Task: estimate the DFT (PBEsol) result for AlBP2 [R3m] (-1.5% biaxial strain in the (11-20) plane).
Answer: strain perpendicular to the (11-20) plane 0.834 %